Computed values

Calculations on Ca₂LaZn₉ [R-3m] with r2SCAN meta-GGA yield an ε_2^inter(3 eV) of 7.3 and an ε_2^inter(5 eV) of 7.2.
With r2SCAN meta-GGA, we obtain for Hf3ZrRu2 [P4/mmm] (remark: metallic, and in good metals electrons carry most of the heat) a bulk modulus divided by modulus of rigidity of 1.82, a longitudinal sound velocity of 4.59 km s⁻¹, a transverse sound velocity of 2.59 km s⁻¹, an average acoustic velocity of 2.88 km s⁻¹, a Debye temperature T_D of 323 K and a κ_L,min of 0.77 W m-1 K-1.
With r2SCAN meta-GGA, we obtain for La₆Ru₃Au [P2₁/m] an orbital-resolved DOS at E_F for La 5d (eV⁻¹ per La atom) of 0.66, an orbital-resolved DOS at E_F for La 4f (eV⁻¹ per La atom) of 0.054, an orbital-resolved DOS at E_F for Ru 4d (eV⁻¹ per Ru atom) of 0.22 and an orbital-resolved DOS at E_F for Au 5d (eV⁻¹ per Au atom) of 0.043.
With r2SCAN meta-GGA, we obtain for VW₃Cr₂B₄ [Amm2] a 11 component of the elastic stiffness tensor in Voigt notation of 583 GPa, a 12 component of the elastic stiffness tensor in Voigt notation of 203 GPa, a 13 component of the elastic stiffness tensor in Voigt notation of 208 GPa, a 22 component of the elastic stiffness tensor in Voigt notation of 629 GPa, a 23 component of the elastic stiffness tensor in Voigt notation of 184 GPa and a 33 component of the elastic stiffness tensor in Voigt notation of 597 GPa.